First-principles data

With r2SCAN meta-GGA, we obtain for Sn<sub>2</sub>In<sub>6</sub>Mg (#164) an interband ε<sub>2</sub> at 0.5 eV of 205, an interband ε<sub>2</sub> at 0.75 eV of 142, an interband ε<sub>2</sub> at 1 eV of 116, an interband ε<sub>2</sub> at 1.25 eV of 85, an interband ε<sub>2</sub> at 1.5 eV of 52 and an interband ε<sub>2</sub> at 2 eV of 21.